DFT results

* Ga₂B₂NP₃ in P3m1, #156: r2SCAN meta-GGA theoretical Eg 0.00 eV
* K₂TeBr₄I₂ in C2/m, #12: HSE06 hybrid DFT cell volume per atom 39.5 Å³ per atom
* OsSbTe in P21/c, electrons: HSE06 + SOC thermopower at 300 K for a doping level of 1e+18 cm⁻³ -541 μV/K, thermopower at 300 K for a doping level of 1e+19 cm⁻³ -345 μV/K, thermopower at 300 K for a doping level of 1e+20 cm⁻³ -167 μV/K, thermopower at 300 K for a doping level of 1e+21 cm⁻³ -82 μV/K
* Ag₂MgSiSe₄ in I-42m, #121, at 300 K: r2SCAN+rVV10 lattice heat conductivity 0.67 W/m-K, κ_lat without phonon-isotope scattering 0.68 W/m-K, lattice thermal conductivity of a polycrystal with 100 nm grains 0.60 W/m-K, phonon thermal diffusivity 0.43 mm²/s, volumetric heat capacity at constant volume 1.55 MJ/(m³ K), heat-capacity-weighted anharmonic linewidth-to-frequency ratio in percent 7.8